Calculated properties

CdCuF₆Rb₂ (No. 65)
functional: r2SCAN+U
theoretical electronic band gap: 2.39 eV

In₃Sn₄ (No. 139)
functional: r2SCAN
mean net atomic charge of In from Bader analysis: 0.05 e
mean net atomic charge of Sn from Bader analysis: -0.04 e

ordered LiSr₀.₅Ca₀.₅Br₃ (No. 146)
functional: r2SCAN+rVV10
mean net atomic charge of Li from Bader analysis: 0.91 e
mean net atomic charge of Sr from Bader analysis: 1.60 e
mean net atomic charge of Ca from Bader analysis: 1.57 e
mean net atomic charge of Br from Bader analysis: -0.83 e

ordered MnGa₀.₅Al₀.₅ (No. 47)
functional: r2SCAN
mean on-site force constant Φii of Mn: 126 N/m
mean on-site force constant Φii of Ga: 116 N/m
mean on-site force constant Φii of Al: 130 N/m

F₅HgZn (No. 15)
functional: HSE06
theoretical Eg (with SOC): 0.00 eV

ordered Cs₀.₂₅Rb₀.₅Li₀.₂₅Br (No. 63)
functional: r2SCAN+rVV10
E_hull: 34 meV atom⁻¹
cohesion energy: 3.16 eV atom⁻¹
theoretical density: 3.44 g/cm^3

GaTiW₆ (No. 38)
functional: PBEsol
intrinsic resistivity at 300 K: 71.7 μΩ·cm

GePd₃Pt₃Si₂ (No. 143), neutral Ge_Pt center, 27 atoms/cell
functional: PBEsol
electronic DOS in a window of about ±0.4 eV centered on the Fermi energy: 0.252 states/eV per atom

BaS₂Se (No. 15)
functional: r2SCAN+rVV10
C11: 42.8 GPa
C12: 25.3 GPa
C13: 15.1 GPa
C22: 34.3 GPa
C23: 12.6 GPa
C33: 52.8 GPa

Be₂SSe₂Zn (No. 36)
functional: PET-MAD-S 1.6 (machine-learned potential)
lowest zone-centre optic mode frequency (negative when imaginary): 84.21 cm^-1

KYGe2O6 (C2/c)
functional: r2SCAN
Vzz(Ge): -9.19 ×10²¹ V/m²
asymmetry parameter of the electric field gradient at Ge: 0.15
magnitude of CQ(Ge): 43.5 MHz
position of the highest-frequency peak in the germanium NQR spectrum: 7.24 MHz

Mg3NbRh4 (Pmmm)
functional: r2SCAN
plasma frequency: 3.75 eV
root mean square (RMS) electron velocity on the Fermi surface: 4.58 ×10⁵ m/s
ρλ: 17.6 ×10⁻¹⁶ Ω m²
minimum plasma frequency: 3.16 eV
highest plasma frequency ωp in any direction: 4.12 eV
electrical resistivity times electron mean free path (ρ·λ) for transport along the best axis: 15.2 ×10⁻¹⁶ Ω m²

ErKS₂ (No. 166), evaluated at temperature T = 300 K
functional: r2SCAN+rVV10
lattice thermal conductivity κL in the a direction: 6.5 W/mK
lattice thermal conductivity κl in the b direction: 6.5 W/mK
lattice thermal conductivity along the c axis: 3.3 W/mK

cubic scandium oxide(201) slab (No. 206), O-terminated, with Sc, ScO₂, 2 O and O beneath
functional: r2SCAN
theoretical surface gap: 3.58 eV

Mg₅Sr₂Zn₁₂ (No. 166)
functional: r2SCAN
remark: metallic, and in good metals electrons carry most of the heat
K/G: 1.53
longitudinal sound velocity: 4.32 km s⁻¹
speed of sound (transverse waves): 2.55 km s⁻¹
Debye velocity: 2.83 km s⁻¹
Debye temperature: 317 K
theoretical minimum κL: 0.74 W/mK

Al₂Cr₂FeMn (No. 99)
functional: r2SCAN
Fermi-level DOS projected onto Cr 3d orbitals (per eV per Cr atom): 0.47
Fermi-level DOS projected onto Mn 3d orbitals (per eV per Mn atom): 0.37
Fermi-level DOS projected onto Fe 3d orbitals (per eV per Fe atom): 0.76
Fermi-level DOS projected onto Al 3p orbitals (per eV per Al atom): 0.11